Simulation summary

compound  symmetry  case  theory  remark  result
Na₂(NH₃)₈P₃H₃  P2₁/m  -  r2SCAN + spin-orbit coupling  -  spin splitting ΔEVB 0.00 meV; VB spin-splitting coefficient α 0.00 eV Å; conduction band spin-splitting energy 0.00 meV; conduction-band spin-splitting coefficient α 0.00 eV Å
FrTmO₂  P6₃/mmc  -  r²SCAN  -  minimum Tm–O interatomic distance 2.30 Å; minimum Fr–O interatomic distance 3.13 Å
chalcopyrite GaAlP₂  -  vacant Al site  r2SCAN with HSE06 band edges  further charges may be stable  (3+/+) transition level above the valence band 0.63 eV; (3+/+) transition level below the conduction band 1.65 eV; (+/-) transition level above the valence band 1.11 eV; (+/-) transition level below the conduction band 1.17 eV; (-/2-) double acceptor level above the valence band 1.19 eV; (-/2-) double acceptor level below the conduction band 1.10 eV
monolayer SnO on Zn(10-10)  -  -  r2SCAN+rVV10 with HSE06 band edges  this method failed a lab check: a barrier's change between two contacts, against spectra  n-type SBH 1.77 eV; p-type SBH 2.21 eV
PdPt₂Sb₂  R3̄m  -  GGA-PBEsol  without LO-TO splitting  highest-frequency Γ mode without LO–TO splitting 188 cm^-1
SrMg₂ZnIn  I4mm  -  r²SCAN  -  E_f -0.27 eV per atom
AgInCr₄Se₈  F4̄3m  -  r2SCAN and HSE06  signs depend on the cell's orientation  piezoelectric strain tensor component d14 -0.5 pC/N
C₂₀H₂₈N₆O₆  P1̄  -  r2SCAN+rVV10  -  E_f -0.30 eV per atom
Cu₂GaAlTe₄  I4̄  -  HSE06 + spin-orbit coupling  -  900 K thermoelectric power (TEP) without doping -99 μV/K
Ta₄CuB  P4/mcc  -  r²SCAN  -  5d orbital population per Ta atom (occupied states) 4.0; band center ε_5d − EF of occupied Ta states -2.29 eV; 3d orbital population per Cu atom (occupied states) 9.6; band center ε_3d − EF of occupied Cu states -3.74 eV; 2p orbital population per B atom (occupied states) 2.6; band center ε_2p − EF of occupied B states -3.54 eV
In2Te  P-3m1  -  r2SCAN+rVV10  -  shear modulus 18 GPa; Young's modulus of elasticity 45 GPa
W₃MoS₂Se₆  P3m1  (0001) biaxial strain, ε = -0.75%  GFN1-xTB (tight binding)  doubtful: it relaxed to a cell whose proportions differ from the given one's by over 8%  lowest optical phonon frequency at Γ (imaginary shown as negative) 15.57 cm^-1